Task: estimate the DFT (PBE) result for the silver nickel chloride Ag2NiCl4 (space group Cmmm).
Answer: density ρ 4.17 g/cc, E_compound − E_competing phases 31 meV per atom and cohesion energy 2.75 eV/atom

Task: estimate the r2SCAN meta-GGA result for the Pd-Zn-Al compound Pd4ZnAl3 (space group R-3m).
Answer: density ρ 8.40 g/cc, E_compound − E_competing phases 21 meV per atom, cohesion energy 4.40 eV/atom and density of states at the Fermi level 0.33 per eV per atom

Q: What does r²SCAN+rVV10 give for the chromium oxide CrO3 (space group P3121)?
A: The density ρ is 3.03 g/cc, the E_compound − E_competing phases is 41 meV per atom and the cohesion energy is 4.73 eV/atom.
In the lab, CrO3 (Ama2) shows a density of 2.74 g/cm³ and a cohesive energy of 1733.6 kJ/mol (standard enthalpy of atomisation at 298 K).

Q: What does r2SCAN meta-GGA give for CaBeF4 (space group Cmcm)?
A: The density ρ is 2.91 g/cc, the E_compound − E_competing phases is 14 meV per atom and the cohesion energy is 5.46 eV/atom.

Q: What does r²SCAN+rVV10 give for Ba2Bi (space group I4/mmm)?
A: The density ρ is 6.04 g/cc, the E_compound − E_competing phases is 20 meV per atom, the cohesion energy is 3.34 eV/atom and the density of states at the Fermi level is 0.41 per eV per atom.

Q: What does r2SCAN meta-GGA give for the sodium copper manganese sulfide NaCuMnS2 (space group Fdd2)?
A: The density ρ is 3.53 g/cc and the cohesion energy is 3.73 eV/atom.

Task: estimate the r2SCAN meta-GGA result for open-framework Si (Si24) (space group Cmcm).
Answer: density ρ 2.15 g/cc, E_compound − E_competing phases 110 meV per atom and cohesion energy 4.56 eV/atom
Experimentally, it has a density of 2.163 g/cm³ (Si24). Experimentally, Si (diamond structure, Fd-3m) has a cohesive energy of 4.63 eV per atom.

Task: estimate the r2SCAN meta-GGA result for the tantalum nickel carbide Ta3Ni2C3 (space group I4/mmm).
Answer: density ρ 12.60 g/cc, cohesion energy 7.48 eV/atom and density of states at the Fermi level 0.43 per eV per atom

Q: What does r2SCAN meta-GGA give for the lanthanum chromium oxide La2Cr3O9 (space group C2/m)?
A: The density ρ is 5.91 g/cc, the E_compound − E_competing phases is 116 meV per atom, the cohesion energy is 5.84 eV/atom and the density of states at the Fermi level is 0.36 per eV per atom.

Task: estimate the r²SCAN+rVV10 result for AgCuSe (space group Cmcm).
Answer: density ρ 7.17 g/cc, E_compound − E_competing phases 61 meV per atom and cohesion energy 3.42 eV/atom
In the lab, AgCuSe (eucairite) shows a density of 7.7 g/cm³.

Q: What does DFT (PBE) give for La2Ir3Si (space group R-3m)?
A: The density ρ is 12.91 g/cc, the E_compound − E_competing phases is 78 meV per atom, the cohesion energy is 6.64 eV/atom and the density of states at the Fermi level is 0.59 per eV per atom.

Task: estimate the r2SCAN meta-GGA result for EuIr2 (space group Fd-3m).
Answer: density ρ 16.13 g/cc, E_compound − E_competing phases -188 meV per atom, cohesion energy 6.06 eV/atom and density of states at the Fermi level 1.42 per eV per atom